Computed values

## rock-salt iron monoxide
revTPSS results
remark: in its own antiferromagnetic order
magnetic moment: 0.00 μB per atom

## LiEuYSe3 (C2/m)
r2SCAN results
magnetic moment: 0.00 μB per atom

## KMnBiCl6 (P312), magnetic ordering: ferromagnetic
PBEsol results
magnetic moment: 0.56 μB per atom

## NaBa3NpO6 (R-3c)
r2SCAN+U results
magnetic moment: 0.18 μB per atom